According to r²SCAN+rVV10, monoclinic MnPtS₄ in C2/m, monoclinic (temp. 600 K) has a v_median of heat carriers along the axis of largest κ of 2.5 km s⁻¹ and a median τ of heat-carrying phonons along the κ_max direction of 16 ps.